With MACE-MPA-0 (machine-learned potential), we obtain for Mn substituting for Fe (14-fold site) in TiTa2Fe3 (space group P4/mmm) (1 in 12) an energy of substitution of -0.25 eV. With r2SCAN meta-GGA, we obtain for an iron atom occupying a nickel lattice site in MnRh4NiGa2 (space group P4/mmm) (on 1 of 4 sublattice sites) an energy of substitution of -0.77 eV.